- cubic Ag2 Gd1 Mg1 [Fm-3m]: r²SCAN+rVV10 (remark: the magnetic order is undecided) total spin moment per formula unit 0.00 μB
- monoclinic H2 Na1 P3 [Cc]: r2SCAN meta-GGA magnetic moment per formula unit 0.00 μB